{"compound": "NiO₄Te", "space_group": "Imma, #74", "method": "PET-OMat-S+D3(BJ) (machine-learned potential)", "remark": "not the ground state", "conventional cell volume [Å³]": 317.4, "number of formula units Z": 4}
{"compound": "AtFRb", "space_group": "I4/mmm, #139", "method": "r²SCAN+rVV10", "unit cell volume [Å³]": 372.6, "number of atoms in the cell": 12}
{"compound": "Cu₂GaRh", "space_group": "P4/mmm, #123", "method": "AM05", "cell volume V (4 atoms) [Å³]": 49.95, "volume per atom [Å³]": 12.49}
{"compound": "ThZr2I6", "space_group": "P63/mcm", "method": "r²SCAN+rVV10", "volume of the conventional unit cell (Z = 2) [Å³]": 598.9}